r2SCAN+rVV10 run on Sr3ScBi3 (C2/m) finished: closest Sc–Bi contact distance = 2.82 angstrom, closest Sr–Bi contact distance = 3.15 angstrom
r2SCAN+rVV10 run on CsRb2AsS4 (I-42m, no. 121) finished: closest As–S contact distance = 2.17 angstrom, closest Rb–S contact distance = 3.20 angstrom, closest Cs–S contact distance = 3.58 angstrom
r2SCAN run on Sc3Co6P5 (Pmmn) finished: closest Co–P contact distance = 2.17 angstrom, closest Sc–P contact distance = 2.71 angstrom
r2SCAN run on Ti2RhC (R-3m) finished: closest Ti–C contact distance = 2.11 angstrom, closest Ti–Rh contact distance = 2.69 angstrom